Computed values

formula	space group	case	theory	relative spectral weight of the magnetic ions at the poorer edge of that gap [%]
Ir₂CoO₄	Fd-3m, No. 227	double counting: following, bands: pbesol, kelvin: 600	PBEsol+DMFT at 600 K	2